Simulation summary

* Li4MgRh3O8 (R-3m): r2SCAN DOS at the Fermi level 0.070 per eV per atom
* monoclinic Y₄CoZn (No. 15): r2SCAN number of 4d electrons per yttrium atom in filled states 2.2, centroid of the occupied Y 4d PDOS (EF = 0) -1.40 eV, number of 3d electrons per cobalt atom in filled states 7.9, centroid of the occupied Co 3d PDOS (EF = 0) -1.95 eV, number of 3d electrons per zinc atom in filled states 9.9, centroid of the occupied Zn 3d PDOS (EF = 0) -7.15 eV
* BaPdGeSi2 (I4mm): PET-OMAD-S (machine-learned potential) (remark: without LO-TO splitting) ω_max(Γ) 295 cm-1
* orthorhombic MgGaBi (No. 62): r²SCAN+rVV10 real part of the dielectric constant at a wavelength of 633 nm -10, ε″(633 nm) 33